DFT results

| Crystal | Space group | Method | Theoretical least direct gap [eV] |
|---|---|---|---|
| monoclinic CsCdRuCl6 | C2 | HSE06 | 2.09 |
| monoclinic C32H20Co2N2O8 | C2/m | r²SCAN+rVV10 | 1.58 |